compound, space group, system, theory, remark, result
langasite-type catangasite, -, -, r²SCAN, signs depend on the cell's orientation, optical-phonon contribution to the Pockels tensor element r11 0.68 pm/V; optical-phonon contribution to the Pockels tensor element r41 -0.16 pm/V
SnSTe, Pm, "Pm chemical order, 63% hetero-pairs", rev-vdW-DF2, -, average volume per atom 27.6 A^3/atom
PtNi3(10-10) surface, R-3m, 5.3 Å thin film, BEEF-vdW, -, D(E) averaged from about 0.2 eV below to about 0.2 eV above E_F 1.647 states/eV per atom; spin polarization near E_F -73.60 %; largest atomic spin magnetic moment 0.855 Bohr magnetons
MoSeS on PtS2, -, -, r²SCAN+rVV10 with HSE06 band edges, this method failed a lab check: barrier for holes, VBO (PtS2 relative to MoSeS) -0.593 eV
RbK(OH)Cl, P21/m, -, r²SCAN, -, calculated band gap E_g 4.43 eV
C8H10K2N2Zn, C2/c, positive charge carriers (holes), r²SCAN+SOC, -, thermopower S with 1e+18 carriers/cm³ at 600 K 710 μV K⁻¹; thermopower S with 1e+19 carriers/cm³ at 600 K 511 μV K⁻¹; thermopower S with 1e+20 carriers/cm³ at 600 K 312 μV K⁻¹; thermopower S with 1e+21 carriers/cm³ at 600 K 104 μV K⁻¹
orthorhombic GeS(100) with a tetragonal Sn(100) overlayer, -, -, r²SCAN+rVV10, -, smallest cross-interface atomic separation 3.19 angstrom; interface dipole -0.11 eV
C5H8ClNO3, P212121, -, r²SCAN+rVV10, -, nearest-neighbour bond length d(H–N) 1.02 angstrom; nearest-neighbour bond length d(H–O) 1.02 angstrom; nearest-neighbour bond length d(C–H) 1.09 angstrom; nearest-neighbour bond length d(C–O) 1.22 angstrom; nearest-neighbour bond length d(C–Cl) 1.82 angstrom
RuFeP4, P2/m, (001) in-plane biaxial strain of +2%, B1WC, -, calculated band gap E_g 1.19 eV
La3AuSi3, Imm2, -, r²SCAN, -, ρλ product along the least favorable axis 345 ×10⁻¹⁶ Ω m²
C4H4BrN2O3Rb, P2_1/c, -, r²SCAN+rVV10, -, energy above hull (E_hull) 83 meV per atom; cohesive energy per atom 4.83 eV/atom; theoretical density 2.53 g/cm3
corundum-type Mg4Ta2O9, -, "antisite Ta on the Mg sublattice, 4d (1/3, 2/3, z) with z = 0.31, growth limit where the defect's ΔH_f is lowest", r²SCAN with HSE06 band edges, -, defect formation energy of the +3 charge state for E_F at the valence band edge -10.71 eV; defect formation energy of the +2 charge state for E_F at the valence band edge -6.62 eV; defect formation energy of the +1 charge state for E_F at the valence band edge -2.42 eV; defect formation energy of the 0 charge state for E_F at the valence band edge 2.53 eV; defect formation energy of the -1 charge state for E_F at the valence band edge 7.62 eV; defect formation energy of the -2 charge state for E_F at the valence band edge 13.38 eV